MACE-MPA-0 (machine-learned potential) gives IrAl2 [Fm-3m] a cell volume (12 atoms) of 204.2 Å³.
r2SCAN gives Sn3GeS8 [P1] a cell volume of 328.1 Å³ and a number of formula units Z of 1.
r2SCAN+rVV10 gives Cs3Sn2I7 [I4/mmm] a cell volume of 1180 Å³, a number of atoms in the cell of 24 and a volume per atom of 49.17 Å³.
r2SCAN predicts that Li2Sb [Pmmn] has a cell volume (Z = 2) of 117.4 Å³.
r2SCAN predicts that ScMg2 [P6/mmm] has a cell volume (Z = 1) of 70.20 Å³.
r2SCAN predicts that Sr4Cu4ScAl3N4 [I4mm] has a cell volume of 571.1 Å³ and a number of formula units Z of 2.
MACE-MPA-0 (machine-learned potential) gives AlH3 [Pnnm] a cell volume of 237.4 Å³ and a number of atoms in the cell of 24.
r2SCAN gives HfZr2PdNiCuAl3 [Pm] a cell volume (9 atoms) of 148.8 Å³.
MS-PBEl gives TaPd [P4/nmm] a cell volume (Z = 2) of 64.97 Å³.
r2SCAN predicts that Cu2HgSiSeS3 [Cm] has a cell volume of 319.9 Å³ and a number of atoms in the cell of 16.
PBEsol predicts that Sr4In2P [I41/amd] has a cell volume (28 atoms) of 1012 Å³.
r2SCAN gives Al7NP3As3 [R3m] a cell volume (hexagonal axes) of 837.5 Å³ and a number of atoms in the cell of 42.
PET-OMat-S (machine-learned potential) predicts that NbAu2 [I4/mmm] has a cell volume of 107.1 Å³, a number of atoms in the cell of 6 and a volume per atom of 17.84 Å³.
MACE-MPA-0 (machine-learned potential) gives Mo2Sb3 [R-3c] a cell volume (hexagonal axes, 30 atoms) of 683.7 Å³ and a volume per atom of 22.79 Å³.
PET-MAD-S 1.6+D3(BJ) (machine-learned potential) predicts that Zn2Ga2S2Se3 [P-3m1] has a cell volume (9 atoms) of 189.3 Å³ and a volume per atom of 21.03 Å³.
r2SCAN gives ruthenium monoboride (RuB) [Immm] a cell volume (Z = 4) of 82.04 Å³.
r2SCAN predicts that HoRu4B4 [I41/acd] has a cell volume (Z = 8) of 826.6 Å³ and a volume per atom of 11.48 Å³.
PET-OMAD-S (machine-learned potential) predicts that HfVRe [Imma] has a cell volume (Z = 4) of 195.6 Å³.
SevenNet-l3i5 (machine-learned potential) predicts that silicon carbide (SiC) [P3m1] has a cell volume (Z = 5) of 105.0 Å³.
PBEsol predicts that Mn2Co2HfZrSi4 [C222] has a cell volume of 269.4 Å³ and a number of formula units Z of 2.
PBEsol gives ZnPb4Se4Te [I4mm] a cell volume of 558.9 Å³ and a number of formula units Z of 2.
PET-MAD-S 1.6 (machine-learned potential) gives NiPdAg2O4 [P2/m] a cell volume of 100.3 Å³ and a number of atoms in the cell of 8.
MACE-MPA-0 (machine-learned potential) predicts that NbRu2Zn [Fm-3m] has a cell volume (16 atoms) of 241.2 Å³.
PET-MAD-S 1.6 (machine-learned potential) gives BO2N [Pmm2] a cell volume (Z = 1) of 37.28 Å³.
r2SCAN gives KTe2O6 [C2/m] a cell volume (72 atoms) of 1049 Å³ and a volume per atom of 14.57 Å³.
PBE predicts that SbAlPAs [P3m1] has a cell volume of 113.1 Å³, a number of atoms in the cell of 4 and a volume per atom of 28.26 Å³.
PET-OMat-S (machine-learned potential) gives MnNi3 [P4/mmm] a cell volume (Z = 1) of 43.15 Å³.
PET-OMAD-S+D3(BJ) (machine-learned potential) gives LiGaC4N4 [P-43m] a cell volume (Z = 1) of 202.7 Å³.
r2SCAN gives HoTmO2(OH)2 [Pm] a cell volume (Z = 1) of 84.56 Å³.
PBE gives sodalite-type magnesium oxide a cell volume of 178.2 Å³, a number of formula units Z of 6 and a volume per atom of 14.85 Å³.
SOGGA gives chalcopyrite cadmium germanium phosphide [I-42d] a cell volume of 350.2 Å³ and a number of atoms in the cell of 16.
r2SCAN predicts that NiPt2 [P-3m1] has a cell volume of 169.8 Å³ and a number of formula units Z of 4.